{"formula": "LaCrAsO", "sg": "P4/nmm", "xc": "r2SCAN", "number of 5d electrons per lanthanum atom in filled states": 1.4, "band center ε_5d − E_F of occupied La states [eV]": -3.94, "number of 4f electrons per lanthanum atom in filled states": 0.2, "band center ε_4f − E_F of occupied La states [eV]": -3.08, "number of 3d electrons per chromium atom in filled states": 4.9, "band center ε_3d − E_F of occupied Cr states [eV]": -1.91}
{"formula": "La4ZnGe3", "sg": "Pmm2", "xc": "r2SCAN", "magnetic moment at the Zn site [μB]": 0.06}